Simulation summary

Task: estimate the DFT-r2SCAN result for Pd8In2Sn in Immm, #71.
Answer: distance to the convex hull 58 meV/atom, atomization energy per atom 4.18 eV/atom, DOS at the Fermi level 0.32 per eV per atom, unenhanced Sommerfeld coefficient γ 8.2 mJ/(mol K²), ρ 10.7 g/cm3 and ΔEf with SOC -0.457 eV/atom

Task: estimate the DFT-r2SCAN result for Ca2Ir4Ge3Sb in P-4m2, #115.
Answer: distance to the convex hull 71 meV/atom, atomization energy per atom 5.32 eV/atom, DOS at the Fermi level 0.47 per eV per atom, unenhanced Sommerfeld coefficient γ 11.0 mJ/(mol K²), ρ 10.51 g/cm3 and ΔEf with SOC -0.616 eV/atom

Task: estimate the PBEsol+DMFT result for NbV2S6 in Cm, #8.
Answer: Sommerfeld parameter γ 34.056 mJ/(mol K²)

Q: What does r2SCAN+rVV10 give for Ba8Pd3Pt in R-3m?
A: The distance to the convex hull is 3 meV/atom, the atomization energy per atom is 3.59 eV/atom, the DOS at the Fermi level is 0.43 per eV per atom, the unenhanced Sommerfeld coefficient γ is 12.2 mJ/(mol K²), the ρ is 5.01 g/cm3 and the ΔEf with SOC is -0.466 eV/atom.

Q: What does DFT-r2SCAN give for U4CoGa12 in Im-3m, #229?
A: The phonon entropy Sph(50 K) is 65 J/(mol K), the phonon entropy Sph(100 K) is 223 J/(mol K), the phonon entropy Sph(200 K) is 468 J/(mol K), the phonon entropy Sph(298 K) is 627 J/(mol K), the phonon entropy Sph(600 K) is 916 J/(mol K) and the phonon entropy Sph(1000 K) is 1132 J/(mol K).

Task: estimate the DFT-r2SCAN result for β-MoB2.
Answer: phonon entropy Sph(50 K) 0.6 J/(mol K), phonon entropy Sph(100 K) 5.4 J/(mol K), phonon entropy Sph(200 K) 20.4 J/(mol K), phonon entropy Sph(298 K) 36.6 J/(mol K), phonon entropy Sph(600 K) 76.8 J/(mol K) and phonon entropy Sph(1000 K) 111.9 J/(mol K)

Task: estimate the DFT-r2SCAN result for La4Rh3Ga16 in P4/mmm, #123.
Answer: distance to the convex hull 30 meV/atom, atomization energy per atom 4.04 eV/atom, DOS at the Fermi level 0.18 per eV per atom, unenhanced Sommerfeld coefficient γ 9.7 mJ/(mol K²) and ρ 7.33 g/cm3

Task: estimate the PBEsol+DMFT result for CoIrNi4Cu2 in I4/mmm, #139.
Answer: Sommerfeld parameter γ 44.488 mJ/(mol K²)

Task: estimate the PBEsol+DMFT result for CaPdCoP2 in F222, #22.
Answer: Sommerfeld parameter γ 20.470 mJ/(mol K²)

Q: What does DFT-r2SCAN give for Mn4SnSb3 in P-6m2, #187?
A: The distance to the convex hull is 8 meV/atom, the atomization energy per atom is 3.16 eV/atom, the DOS at the Fermi level is 0.39 per eV per atom, the unenhanced Sommerfeld coefficient γ is 7.36 mJ/(mol K²), the ρ is 6.82 g/cm3 and the ΔEf with SOC is -0.180 eV/atom.

Q: What does DFT-r2SCAN give for Ti10Ga6C in P-31m, #162?
A: The distance to the convex hull is 0.0 meV/atom, the atomization energy per atom is 4.80 eV/atom, the DOS at the Fermi level is 0.70 per eV per atom, the unenhanced Sommerfeld coefficient γ is 28.2 mJ/(mol K²) and the ρ is 5.71 g/cm3.

Task: estimate the DFT-r2SCAN result for VRh6Ga in P4/mmm, #123.
Answer: distance to the convex hull 9 meV/atom, atomization energy per atom 5.41 eV/atom, DOS at the Fermi level 0.75 per eV per atom, unenhanced Sommerfeld coefficient γ 14.24 mJ/(mol K²) and ρ 11.26 g/cm3

Task: estimate the DFT-r2SCAN result for RhV2S4 in C2/m, #12.
Answer: distance to the convex hull 43 meV/atom, atomization energy per atom 4.83 eV/atom, DOS at the Fermi level 0.46 per eV per atom, unenhanced Sommerfeld coefficient γ 7.63 mJ/(mol K²) and ρ 4.93 g/cm3

Q: What does DFT-r2SCAN give for HfTi5Pt6 in Cmmm, #65?
A: The distance to the convex hull is 53 meV/atom, the atomization energy per atom is 6.31 eV/atom, the DOS at the Fermi level is 0.57 per eV per atom, the unenhanced Sommerfeld coefficient γ is 16.2 mJ/(mol K²), the ρ is 13.94 g/cm3 and the ΔEf with SOC is -0.981 eV/atom.

Q: What does DFT-r2SCAN give for Nb3MoO8 in Cm?
A: The distance to the convex hull is 131 meV/atom, the atomization energy per atom is 6.50 eV/atom, the DOS at the Fermi level is 0.17 per eV per atom, the unenhanced Sommerfeld coefficient γ is 4.9 mJ/(mol K²) and the ρ is 5.24 g/cm3.

Task: estimate the DFT-r2SCAN result for LiSr2AlSi2 in Ibam, #72.
Answer: distance to the convex hull 0.0 meV/atom, atomization energy per atom 3.51 eV/atom, DOS at the Fermi level 0.04 per eV per atom, unenhanced Sommerfeld coefficient γ 0.66 mJ/(mol K²) and ρ 3.08 g/cm3

Task: estimate the PBEsol+DMFT result for the (100) surface of Pt2NiZn in I4/mmm (5.8 Å film).
Answer: Sommerfeld parameter γ 22.332 mJ/(mol K²)

Q: What does PBEsol+DMFT give for Sc2IrNi3 in R-3m, #166?
A: The Sommerfeld parameter γ is 18.084 mJ/(mol K²).

Q: What does DFT-r2SCAN give for In2TeO6 in Pnnm, #58?
A: The constant-volume heat capacity at 50 K is 25.2 J/(mol K), the constant-volume heat capacity at 100 K is 67.5 J/(mol K), the constant-volume heat capacity at 200 K is 130.5 J/(mol K), the constant-volume heat capacity at 298 K is 167.4 J/(mol K), the constant-volume heat capacity at 600 K is 206.1 J/(mol K) and the constant-volume heat capacity at 1000 K is 217.8 J/(mol K).

Q: What does DFT-PBEsol give for Rb2NaRhF6 in Fm-3m, #225?
A: The lowest optical-branch frequency at the BZ center (negative for an imaginary mode) is 67.38 cm^-1, the mean linear expansion coefficient α at room temperature is 26.57 10⁻⁶/K, the mean Gruneisen parameter ⟨γ⟩ (300 K) is 1.527, the constant-pressure heat capacity at room temperature is 227.5 J/(mol K) and the 298.15 K entropy is 307.1 J/(mol K).

Q: What does DFT-r2SCAN give for Ag3Co(CN)6 in P-31m?
A: The phonon entropy Sph(50 K) is 78 J/(mol K), the phonon entropy Sph(100 K) is 163 J/(mol K), the phonon entropy Sph(200 K) is 301 J/(mol K), the phonon entropy Sph(298 K) is 406 J/(mol K), the phonon entropy Sph(600 K) is 627 J/(mol K) and the phonon entropy Sph(1000 K) is 806 J/(mol K).

Task: estimate the harmonic phonons (r2SCAN+U, with PBEsol+U's Born charges) result for SrMn2(PO4)2 in P-1, #2.
Answer: r2SCAN+U top-to-bottom frequency ratio of the first phonon gap (1 if gapless) 1.17, E_ZPE (r²SCAN+U) 81.6 meV/atom, S_vib (298 K, r2SCAN+U) 256 J/(mol K) and phonon heat capacity at 298 K in the harmonic approximation (r2SCAN+U) 225 J/(mol K)

Q: What does PET-OMAD-S (machine-learned potential) give for MgBe2S3 in Cc, #9?
A: The lowest optical-branch frequency at the BZ center (negative for an imaginary mode) is 113.9 cm^-1, the mean linear expansion coefficient α at room temperature is 5.817 10⁻⁶/K, the mean Gruneisen parameter ⟨γ⟩ (300 K) is 0.689, the constant-pressure heat capacity at room temperature is 118.32 J/(mol K) and the 298.15 K entropy is 113.22 J/(mol K).

Task: estimate the PBEsol+DMFT result for IrNiCu2Ag3 in Cm, #8.
Answer: Sommerfeld parameter γ 14.350 mJ/(mol K²)